chalcopyrite CuGaS$_2$ (I$\bar{4}$2d) was studied in AMSET without the carriers' screening of phonons (r2SCAN's bands fitted to HSE06's, with spin-orbit coupling), where its Seebeck coefficient calculated with AMSET at 900 K and an electron concentration of 10¹⁹ cm⁻³ equals -239 μV K⁻¹, its 1/τ$_{POP}$ (electrons, pure crystal, 900 K) equals 78.4 per ps and its relative contribution of polar optical phonons to electron scattering in the pure crystal at 900 K equals 91 %.
tetragonal AlPTe$_4$ (P$\bar{4}$2c) (temperature: 900, bands: hse06, carriers: electrons, doping: 19) was studied in AMSET without the carriers' screening of phonons (r2SCAN's bands fitted to HSE06's, with spin-orbit coupling), where its Seebeck coefficient calculated with AMSET at 900 K and an electron concentration of 10¹⁹ cm⁻³ equals -356 μV K⁻¹, its n-type PF_max at 900 K calculated with AMSET equals 4.0 μW/(cm K²), its maximum n-type power factor along the best axis at 900 K (AMSET) equals 5.5 μW/(cm K²), its AMSET n-type PF_best/PF_worst at 900 K and the optimal doping for the best axis equals 1.7 and its maximum figure of merit zT under electron doping at 900 K using an assumed lattice thermal conductivity equals 0.32.